First-principles data

## Ba3(VO)2(PO4)4 (P-1, No. 2), self-localized electron
DFT-r2SCAN results
self-trapping energy E_ST: 0.70 eV
energy level below the conduction band minimum: 1.49 eV
energy cost of the lattice distortion: 0.79 eV
migration barrier: 0.20 eV

## Ra2CaC6O6N6 (R-3, No. 148)
DFT-r2SCAN results
ΔE_hull: 0.0 meV atom⁻¹
crystal binding energy relative to isolated atoms: 5.95 eV per atom
D_calc: 4.59 g cm⁻³
formation energy per atom including spin-orbit coupling: -1.356 eV per atom

## ZnSiSe3 (R-3, No. 148)
PBEsol+D3 results
electron band mass: 0.09 m_e

## CaFe2O4-type BaLa2O4, native O interstitial, growth conditions giving the lowest defect formation energy
r2SCAN with HSE06 band edges results
remark: further charges may be stable
energy of defect formation with the Fermi level at the gap centre: 0.71 eV

## BaMgRu2O8 (P-3, No. 147)
DFT-r2SCAN results
C11: 42.8 GPa
C12: -0.3 GPa
C13: 20.3 GPa
C33: 75.9 GPa
C44: 28.0 GPa
C14: 3.6 GPa

## K4Cu2SbAs (Amm2, No. 38), evaluated at temperature T = 300 K
r2SCAN+rVV10 results
frequency ω at which the normalized cumulative κ_L of 100 nm grains reaches 50%: 36 cm^-1
frequency ω at which the normalized cumulative κ_L of 100 nm grains reaches 90%: 90 cm^-1

## Sr3GeO (Pnma)
r2SCAN+rVV10 results
mean Bader effective charge Q_B of Sr: 1.34 e
mean Bader effective charge Q_B of Ge: -2.46 e
mean Bader effective charge Q_B of O: -1.55 e

## BiAlO3 (Cm, No. 8), wavelength: 532
DFT-HSE06 results
refractive index n at 532 nm from the HSE06 band structure: 2.29
birefringence Δn (λ = 532 nm, HSE06 bands): 0.186

## Fm-3m PbTe(100) on F-43m CdTe(100)
r2SCAN+rVV10 with HSE06 band edges results
VBO (film − the substrate): 0.0806 eV
CBO (film − the substrate): -0.825 eV
experiment: the interface of PbTe with CdTe: valence band offset = 0.135 eV (in size, (111) face, PbTe on CdTe(111)B, photoemission), conduction band offset = 1.145 eV (in size, (111) face, PbTe on CdTe(111)B, photoemission)

## ZrPtZn (P-62m, No. 189)
DFT-r2SCAN results
total DOS at the Fermi energy calculated with SOC: 0.53 per eV per atom
spin-orbit-corrected cohesive energy E_coh: 4.97 eV per atom

## Ta2Pd3Se8 (Pbam, No. 55), native Pd interstitial, growth conditions giving the lowest defect formation energy
r2SCAN with HSE06 band edges results
remark: further charges may be stable
formation energy at the VBM for charge state +1: 0.42 eV
formation energy at the VBM for charge state 0: 0.64 eV

## Ga5P3Se3 (Pmm2, No. 25)
r2SCAN with spin–orbit coupling results
remark: The undoped crystal's own electrons and holes change the coefficient by 10 μV/K or more up to 10¹⁸ per cm³ at 900 K, and the second set's often at heavier doping and lower temperature too. Those values hang on the gap, and on giving electrons and holes the same relaxation time. r2SCAN usually makes a gap too narrow. HSE06 gives these bands a gap of 1.58 eV
Seebeck coefficient S_a of the undoped material at 600 K: -263 uV/K
Seebeck coefficient S_a of the undoped material at 900 K: -188 uV/K
intrinsic Seebeck coefficient along the b axis at 600 K: -1021 uV/K
intrinsic Seebeck coefficient along the b axis at 900 K: -783 uV/K
Seebeck coefficient S_c of the undoped material at 600 K: -751 uV/K
Seebeck coefficient S_c of the undoped material at 900 K: -581 uV/K

## Hf4GaC2Se (P-6m2, No. 187)
DFT-r2SCAN results
unscreened plasma energy of the conduction electrons: 3.43 eV
minimum Drude plasma frequency over polarization directions: 2.33 eV
lowest-energy plasmon: 20.07 eV
solar absorptance at zero transmittance: 49 %
daylight transmittance of a 10 nm film: 30 %
width of the photon-energy range with hyperbolic dispersion: 0.00 eV

## TaNb2Si2 (P4/mbm, No. 127)
DFT-r2SCAN results
bulk resistivity times mean free path along the axis where the product is largest: 17.0 ×10⁻¹⁶ Ω m²

## YHfAg6 (Pmm2)
DFT-r2SCAN results
K_0: 103 GPa

## wurtzite magnesium telluride(20-21) slab
r2SCAN+rVV10 results
remark: perhaps lowered by a distortion
γ_surf: 0.58 J/m^2